DFT results

MgGeN2 (R3m, no. 160); PBEsol; cell volume V (hexagonal axes, 12 atoms) 143.6 Å³; volume per atom 11.97 Å³
Sb2Te3 (Pmma, no. 51); r2SCAN+D4; cell volume V 674.8 Å³; number of atoms in the cell 20
intermetallic Ba2ZnCd (P4/mmm, no. 123); vdW-DF2; cell volume V 150.2 Å³; number of formula units Z 1
intermetallic Ca6Rh (P-3m1, no. 164); r2SCAN+rVV10; cell volume V (Z = 1) 262.2 Å³; volume per atom 37.45 Å³
intermetallic Co4Ni5 (I4/mmm, no. 139); r²SCAN; cell volume V 190.8 Å³; number of formula units Z 2
CaMgS2 (P3m1); r2SCAN+rVV10; cell volume V (Z = 1) 92.96 Å³
EuF2 (Fm-3m); HSE06+D3; cell volume V 195.2 Å³; number of formula units Z 4
HgCd2MgSSe3 (Pm, no. 6); r2SCAN+SOC; cell volume V 218.8 Å³; number of formula units Z 1
WSi2O6 (C2/c, no. 15); r2SCAN+U; cell volume V (36 atoms) 444.6 Å³
ScGaN2 (R-3m); PET-OMAD-S+D3(BJ) (machine-learned potential); cell volume V (hexagonal axes) 120.6 Å³; number of formula units Z 3; volume per atom 10.05 Å³
intermetallic PdAu2Zn6 (C2/m, no. 12); PET-OMAD-S (machine-learned potential); cell volume V 259.2 Å³; number of atoms in the cell 18
Ta2VRu3 (P63/mmc); MACE-MPA-0 (machine-learned potential); cell volume V (12 atoms) 182.7 Å³; volume per atom 15.23 Å³
lithium scandium fluoride (LiScF4) (Cccm, no. 66); r²SCAN; cell volume V (Z = 4) 366.7 Å³
TlKH2Cl4 (I422, no. 97); PBEsol; cell volume V (Z = 2) 375.2 Å³
BeCN2 (I-4m2, no. 119); r2SCAN+rVV10; cell volume V 74.96 Å³; number of formula units Z 2
Ag4Au2Bi3 (C2/m); r²SCAN; cell volume V 403.0 Å³; number of formula units Z 2